## ScTi4Pt5 (P4/mmm)
r²SCAN results
states at the Fermi level per eV per atom of its element (Sc 3d): 0.71
states at the Fermi level per eV per atom of its element (Ti 3d): 0.92
states at the Fermi level per eV per atom of its element (Pt 5d): 0.22

## trigonal Mo2C (P-3m1, trigonal)
rev-vdW-DF2 results
density of states within about 0.4 eV of the Fermi level: 0.529 states/eV per atom